DFT results

At the PBE level, antifluorite Rb$_{2}$Se shows a volume of the unit cell (12 atoms) of 533.3 Å³ and a volume per atom of 44.44 Å³. According to PBEsol, PbGe9Si2 (P3m1) has a volume of the unit cell (Z = 1) of 282.1 Å³ and a volume per atom of 23.51 Å³. At the HSE06 level, RuV2O5 (P21/c) shows a volume of the unit cell (Z = 4) of 322.6 Å³. According to r2SCAN, cubic Ag2O (Pn-3m) has a volume of the unit cell (Z = 2) of 107.4 Å³ and a volume per atom of 17.91 Å³. At the PBEsol level, tetragonal SrAuGe$_{3}$ (I4mm) shows a volume of the unit cell of 212.3 Å³ and a number of formula units Z of 2. According to r2SCAN, tetragonal CaAg$_{5}$P (P4/nmm) has a volume of the unit cell (14 atoms) of 261.4 Å³ and a volume per atom of 18.67 Å³. At the PBEsol level, cubic Ba$_{4}$TeO$_{3}$ (Pm$\bar{3}$m) shows a volume of the unit cell of 222.3 Å³ and a number of formula units Z of 1. According to WC, BaSr2CaTe4 (P2/m) has a volume of the unit cell of 290.0 Å³ and a number of formula units Z of 1.